Computed values

formula; symmetry; case; method; volume [Å³/atom]
TaPd5; Cmmm; +0.8% biaxial strain in the (010) plane; GAM; 16